DFT results

r²SCAN with HSE06 band edges gives a F interstitial defect in orthorhombic HfO₂ [Pca2₁] a zero phonon line (electron capture at charge 0) of 4.66 eV, a relaxation energy (electron capture at charge 0) of 1.57 eV, an emission peak if radiative (electron capture at charge 0) of 3.09 eV and an emission width at 300 K (electron capture at charge 0) of 0.80 eV.
HSEsol predicts that monoclinic SeOCl₂ [P2₁/m] (at 1 GPa) has an onset of strong absorption (10 per μm) of 4.355 eV, a reflectance at 589 nm of 12.65 %, a refractive index at 589 nm of 2.104, an extinction coefficient at 589 nm of 0.000, a refractive index at 193 nm of 1.492 and an extinction coefficient at 193 nm of 1.146.
r²SCAN with HSE06 band edges gives the amorphous HfSiO₄–crystalline NbTaN₂ interface, interfacial oxygen 2 nm⁻² (remark: a learned potential made the glass; doubtful) a hole barrier of 4.331 eV.
vdW-DF-cx gives YRhBC [P4/nmm] (remark: doubtful: it includes the strain energy of another functional's geometry) a formation energy of -0.6 eV/atom.
r²SCAN+U+rVV10 gives tetragonal MnCs₄Cl₆ [P4/mnc] a density of 3.41 g/cm³ and an energy above competing phases of 52 meV/atom.
DFT (r2SCAN) predicts that monoclinic Ag₂Ca₂Ba [P2₁/m] has an electrons per atom (filled shells, Ba 5p) of 6.0, a band centre from the Fermi level (filled shells, Ba 5p) of -14.45 eV, an electrons per atom (filled shells, Ag 4d) of 9.9 and a band centre from the Fermi level (filled shells, Ag 4d) of -5.11 eV.
DFT (r2SCAN) predicts that monoclinic SnPd₈Fe₂ [C2/m] (remark: metallic, and in good metals electrons carry most of the heat) has a bulk over shear modulus of 3.32, a longitudinal sound speed of 4.68 km/s, a transverse sound speed of 2.17 km/s, a mean sound speed of 2.44 km/s, a Debye temperature of 295 K and a minimum lattice thermal conductivity of 0.83 W/(m K).
r²SCAN with the coupling to phonons predicts that Zr2Ti3Si4 [P21/c] has a Sommerfeld coefficient γ in r2SCAN, with any correction for spin-orbit coupling of 14.83 mJ/(mol K²).
r²SCAN+rVV10 gives Cs2RbK3I6 [C2/m] a mean Bader basin volume (Cs) of 41.2 Å³, a mean Bader basin volume (Rb) of 31.5 Å³, a mean Bader basin volume (K) of 23.5 Å³ and a mean Bader basin volume (I) of 63.8 Å³.
DFT (r2SCAN) gives PdSb2 [Pnnm] (+2.4% uniaxial strain along [010], other dimensions held) a lowest optical phonon at the zone centre (negative if imaginary) of 72.88 cm⁻¹.
DFT (r2SCAN) predicts that YNiAs [P63/mmc] has a bulk modulus of 118 GPa.
DFT (r2SCAN) predicts that RuRh2Ge4 [C2/m] has a nearest neighbours (Rh–Ge) of 2.37 Å and a nearest neighbours (Ru–Ge) of 2.46 Å.
LDA (VWN) gives monoclinic W₃Ta₂Ti [P2/m] a density of states within about 0.2 eV of the Fermi level of 1.000 states/eV per atom.
r²SCAN+rVV10 gives SrSb₂O₆ (101̄2) grown on GeAsSe (001) a work of separation of 0.353 J/m², a shortest distance across of 2.95 Å and an interface dipole of 0.713 eV.
r²SCAN + spin-orbit coupling gives cubic Al₃GaAs₄ [P4̄3m] a undoped carriers of each sign (900 K) of 5.2e+15 per cm³.
DFT (r2SCAN) predicts that orthorhombic VTi₂Ge₂Si₄ [C222] has a volume of 14 Å³/atom.
DFT (r2SCAN) gives ScNi5Ga7 [Imm2] a nearest neighbours (Ni–Ga) of 2.38 Å, a nearest neighbours (Ga–Ga) of 2.59 Å and a nearest neighbours (Sc–Ga) of 2.75 Å.
DFT (r2SCAN) predicts that SrGa2O4 [P21/c] (at 600 K) has a cubic forces at classical thermal displacements percent of harmonic of 24, a four phonon percent of heat carrying phonons scattering of 28 and a tunnelling percent of conductivity of 60.
r²SCAN0 predicts that cubic MnCa₂₆O₂₇ [Fm3̄m] (remark: the magnetic order is undecided) has a magnetic moment of 0.1 μB/atom.
DFT (r2SCAN) gives orthorhombic BaTe₂O₆ [Cmcm] (T = 300 K) a frequency below which heat is carried (50%) of 101 cm-1 and a frequency below which heat is carried (90%) of 443 cm-1.
r²SCAN+rVV10 gives K2Cu2AuI6 [C2/m] a calculated band gap with spin-orbit coupling of 0.00 eV.
r²SCAN with HSE06 band edges gives a substitutional Al impurity at the Zn site in tetragonal Zn₂SeS [P4̄m2] (under the most favorable growth conditions for the defect) a formation energy with Fermi level at valence band top (charge +1) of -1.57 eV, a formation energy with Fermi level at valence band top (charge 0) of 1.15 eV and a formation energy with Fermi level at valence band top (charge -1) of 4.46 eV.
DFT (r2SCAN) predicts that monoclinic RbEuS₂O₈ [C2/c] (T = 600 K) has a frequency below which heat is carried (50%) of 42 cm-1 and a frequency below which heat is carried (90%) of 180 cm-1.
r²SCAN+rVV10 gives O₆₀Ga₄₀ glass (remark: a learned potential made the glass; this method failed its lab check; its conductivities tend to be low) a Allen-Feldman thermal conductivity at 300 K of 0.930 W/(m K) and a thermal diffusivity at 300 K of 0.357 mm²/s.
hybrid DFT (HSE06) predicts that NiSi₀.₅Ge₀.₅(101̄)/Si₀.₅Ge₀.₅(111) interface with Al substituted for Ge or Si (incorporated dose: 1.88x10^14 at/cm2) (remark: a nearly equal site gives another shift; an idealized interface; the same calculation in r2SCAN failed its lab check) has an electron barrier of 0.51 eV and a hole barrier of 0.41 eV.
r²SCAN+U gives rhombohedral Ni₄BaO₈ [R3̄m] a highest phonon frequency of 669 cm-1, a highest longitudinal phonon frequency at gamma of 664 cm-1, a mean phonon frequency of 411 cm-1, a Debye temperature of the mean phonon frequency of 788 K, a widest phonon gap of 0 cm-1 and a zero point energy of 76.4 meV/atom.
DFT (r2SCAN) predicts that rhombohedral WNb₂TaC₄ [R3m] has a volume of 11 Å³/atom.
DFT (r2SCAN) gives tetragonal Pd₉Zr₂Ca [P4/mmm] a states at the Fermi level per eV per atom of its element (Ca 3d) of 0.23, a states at the Fermi level per eV per atom of its element (Zr 4d) of 0.44 and a states at the Fermi level per eV per atom of its element (Pd 4d) of 0.077.
r²SCAN+U predicts that orthorhombic V₂SrO₅ [Pmmn] has a largest atomic moment of 0.71 μB, a magnetisation of 0.00 T and a lead of parallel spins over the best other order of -16 meV per magnetic atom.
r²SCAN+rVV10 predicts that orthorhombic Ag₂CsSbSe₄ [I222] has a distance to the next valence band of 0.94 eV.
DFT (r2SCAN) gives monoclinic Er₃PrS₆ [P2₁/m] an elastic constant (C11) of 132 GPa, an elastic constant (C12) of 39.7 GPa, an elastic constant (C13) of 57.7 GPa, an elastic constant (C22) of 140 GPa, an elastic constant (C23) of 54.2 GPa and an elastic constant (C33) of 144 GPa.
DFT (r2SCAN) gives the (111) surface of tetragonal Ga₂₄Nb₇Zr [P4/mmm] a surface energy of 1.4 J/m2.